calcite LuBO3 [R-3c] / PBE / magnetic moment: 0.00 μB per formula unit
TlPb2TaSe5 [I4/mcm, tetragonal] / r²SCAN / magnetic moment: 0.00 μB per formula unit
CrRh3 [Pm-3m] / WC (remark: other calculations of this phase find no net moment) / magnetic moment: 1.33 μB per formula unit
Sr3N2(CN2)2 [P-1, triclinic] / r²SCANh / magnetic moment: 0.00 μB per formula unit
V12CuGe3 [Pmmm, orthorhombic] / r²SCAN / magnetic moment: 0.00 μB per formula unit
Na2Mg2F7 [Fd-3m, cubic] / r²SCAN / magnetic moment: 1.00 μB per formula unit
RbBaLaTi3O9 [Cm, monoclinic] / r²SCAN / magnetic moment: 0.00 μB per formula unit
YCoF6 [R-3, rhombohedral] / r²SCAN (remark: another spin order may be lower) / magnetic moment: 4.0 μB per formula unit
KBa15Sn8Te24 [P1] / HSEsol / magnetic moment: 0.00 μB per formula unit
H3AsO3 [P-3] / r²SCAN+rVV10 / magnetic moment: 0.00 μB per formula unit
SrSmO(BO3) [R32, rhombohedral] / r²SCAN (remark: 4f moments left out) / magnetic moment: 0.00 μB per formula unit
TiVH4 [P4/mmm, tetragonal] / r²SCAN / magnetic moment: 1.75 μB per formula unit
KV2O4(SeO3) [Pnma, orthorhombic] / r²SCAN+U / magnetic moment: 0.00 μB per formula unit
CeBi6O12 [P1, triclinic] / r²SCANh / magnetic moment: 0.00 μB per formula unit
SrAs2O6 [P63/mcm, hexagonal] / HSE06 / magnetic moment: 0.00 μB per formula unit
Rb2CrCl5 [P4/mmm] / r²SCAN+U+rVV10 / magnetic moment: 0.00 μB per formula unit
PtPHSe [Pc, monoclinic] / r²SCAN / magnetic moment: 0.00 μB per formula unit
ZrTa2C3 [Immm, orthorhombic] / r²SCAN / magnetic moment: 0.00 μB per formula unit
KSbTeSe [P21/m, monoclinic] / vdW-DF-cx / magnetic moment: 0.00 μB per formula unit
La2Pa4O13 [C2/m, monoclinic] / r²SCAN / magnetic moment: 0.00 μB per formula unit
Sc2CoRuO6 [C2/m, monoclinic] / PBE (remark: another spin order may be lower) / magnetic moment: 3.0 μB per formula unit
Mg2OsH6 [R-3, rhombohedral] / r²SCAN / magnetic moment: 0.00 μB per formula unit
HfZn3 [Pm-3m, cubic] / r²SCAN / magnetic moment: 0.00 μB per formula unit
LaFe2Si [P63/mmc] / HSE06 (remark: doubtful: the cell isn't fully relaxed; another spin order may be lower) / magnetic moment: 5.01 μB per formula unit